BaCeO3 (space group Imma), holes by HSE06 with spin–orbit coupling → Seebeck coefficient at 900 K (doping 1e+18 per cm³) 794 μV/K, Seebeck coefficient at 900 K (doping 1e+19 per cm³) 596 μV/K, Seebeck coefficient at 900 K (doping 1e+20 per cm³) 401 μV/K, Seebeck coefficient at 900 K (doping 1e+21 per cm³) 223 μV/K
ordered Mg0.5Zn0.5Se (space group Cm), hole-type charge carriers by HSE06 with spin–orbit coupling → Seebeck coefficient at 900 K (doping 1e+18 per cm³) 705 μV/K, Seebeck coefficient at 900 K (doping 1e+19 per cm³) 507 μV/K, Seebeck coefficient at 900 K (doping 1e+20 per cm³) 312 μV/K, Seebeck coefficient at 900 K (doping 1e+21 per cm³) 141 μV/K
SrMgSn (space group Pnma), free carriers (electrons) by HSE06 with spin–orbit coupling → Seebeck coefficient at 900 K (doping 1e+18 per cm³) -51 μV/K, Seebeck coefficient at 900 K (doping 1e+19 per cm³) -60 μV/K, Seebeck coefficient at 900 K (doping 1e+20 per cm³) -128 μV/K, Seebeck coefficient at 900 K (doping 1e+21 per cm³) -100 μV/K
pyrite-type RuS2 (space group Pa-3), holes by r2SCAN with spin–orbit coupling (remark: The undoped crystal's own electrons and holes change the coefficient by 10 μV/K or more up to 10¹⁸ per cm³ at 600 K and up to 10¹⁹ at 900 K, and the second set's often at heavier doping and lower temperature too. Those values, of which some even have their sign reversed, hang on the gap, and on giving electrons and holes the same relaxation time. r2SCAN usually makes a gap too narrow. HSE06 gives these bands a gap of 1.72 eV) → Seebeck coefficient at 900 K (doping 1e+18 per cm³) -289 μV/K, Seebeck coefficient at 900 K (doping 1e+19 per cm³) 484 μV/K, Seebeck coefficient at 900 K (doping 1e+20 per cm³) 512 μV/K, Seebeck coefficient at 900 K (doping 1e+21 per cm³) 318 μV/K
molybdenum trioxide (space group Pc), hole-type charge carriers by HSE06 with spin–orbit coupling → Seebeck coefficient at 900 K (doping 1e+18 per cm³) 878 μV/K, Seebeck coefficient at 900 K (doping 1e+19 per cm³) 680 μV/K, Seebeck coefficient at 900 K (doping 1e+20 per cm³) 482 μV/K, Seebeck coefficient at 900 K (doping 1e+21 per cm³) 287 μV/K
MoCoB (space group Pnma), hole-type charge carriers by HSE06 with spin–orbit coupling → Seebeck coefficient at 900 K (doping 1e+18 per cm³) 8 μV/K, Seebeck coefficient at 900 K (doping 1e+19 per cm³) 8 μV/K, Seebeck coefficient at 900 K (doping 1e+20 per cm³) 9 μV/K, Seebeck coefficient at 900 K (doping 1e+21 per cm³) 20 μV/K
KVO2(SeO4)·3H2O (space group P21), free carriers (electrons) by HSE06 with spin–orbit coupling → Seebeck coefficient at 900 K (doping 1e+18 per cm³) -797 μV/K, Seebeck coefficient at 900 K (doping 1e+19 per cm³) -598 μV/K, Seebeck coefficient at 900 K (doping 1e+20 per cm³) -399 μV/K, Seebeck coefficient at 900 K (doping 1e+21 per cm³) -196 μV/K
Rb2SrP2O7 (space group C2/c), hole-type charge carriers by r2SCAN with spin–orbit coupling (remark: The holes are so heavy that they may hop rather than move in bands, which the calculation assumes) → Seebeck coefficient at 900 K (doping 1e+18 per cm³) 826 μV/K, Seebeck coefficient at 900 K (doping 1e+19 per cm³) 627 μV/K, Seebeck coefficient at 900 K (doping 1e+20 per cm³) 429 μV/K, Seebeck coefficient at 900 K (doping 1e+21 per cm³) 230 μV/K
CsKNa2Li12Si4O16 (space group I4/m), holes by r2SCAN with spin–orbit coupling (remark: The holes are so heavy that they may hop rather than move in bands, which the calculation assumes) → Seebeck coefficient at 900 K (doping 1e+18 per cm³) 821 μV/K, Seebeck coefficient at 900 K (doping 1e+19 per cm³) 622 μV/K, Seebeck coefficient at 900 K (doping 1e+20 per cm³) 424 μV/K, Seebeck coefficient at 900 K (doping 1e+21 per cm³) 227 μV/K
CuMg14AlO16 (space group P4/mmm), hole-type charge carriers by r2SCAN with spin–orbit coupling (remark: The undoped crystal's own electrons and holes change the coefficient by 10 μV/K or more up to 10¹⁹ per cm³ at 900 K, and the second set's often at heavier doping and lower temperature too. Those values, of which some even have their sign reversed, hang on the gap, and on giving electrons and holes the same relaxation time. r2SCAN usually makes a gap too narrow. HSE06 gives these bands a gap of 2.36 eV) → Seebeck coefficient at 900 K (doping 1e+18 per cm³) -5 μV/K, Seebeck coefficient at 900 K (doping 1e+19 per cm³) 528 μV/K, Seebeck coefficient at 900 K (doping 1e+20 per cm³) 347 μV/K, Seebeck coefficient at 900 K (doping 1e+21 per cm³) 138 μV/K